Simulation summary

| Compound | Symmetry | Method | Result |
|---|---|---|---|
| rhombohedral ZnSiO3 | R3c | DFT (PBEsol) | unit cell volume (hexagonal axes, Z = 6) 252.2 Å³ |
| SnNb2O6 | C2/c | revPBE | unit-cell volume (Z = 4) 496.4 Å³ |
| tetragonal CsPt4Sb2 | I4/mmm | r²SCAN+rVV10 | unit cell volume 392.3 Å³; number of atoms in the cell 14 |
| triclinic Mg2HfTiN4 | P1 | PET-OMAD-S (machine-learned potential) | unit cell volume 250.3 Å³; number of formula units Z 3 |
| triclinic BeAg2SiTe3S | P1 | r2SCAN meta-GGA | unit cell volume 204.8 Å³; number of atoms in the cell 8 |
| hexagonal BaMg3S4 | P6_3/mmc | BEEF-vdW | volume of the unit cell (Z = 2) 337.6 Å³ |
| triclinic As3P | P-1 | PET-OMAD-S+D3(BJ) (machine-learned potential) | conventional cell volume (Z = 2) 155.1 Å³ |
| SrCu2GeS4 | P3221 | r²SCAN+rVV10 | volume of the unit cell (24 atoms) 489.1 Å³; volume per atom 20.38 Å³ |
| LaScCu2O2Te2 | P4mm | HSE06 hybrid DFT | unit cell volume (Z = 1) 150.2 Å³ |
| monoclinic ZrO2 | P21/c | PBE+D3 | unit cell volume 141.5 Å³; number of formula units Z 4 |
| rhombohedral Cd5Hg3Se6Te2 | R3m | Stillinger-Weber (force field) | unit-cell volume (hexagonal axes, 48 atoms) 1408 Å³; volume per atom 29.33 Å³ |
| cubic HfRuRhIn | P-43m | r2SCAN meta-GGA | unit cell volume 264.1 Å³; number of atoms in the cell 16; volume per atom 16.51 Å³ |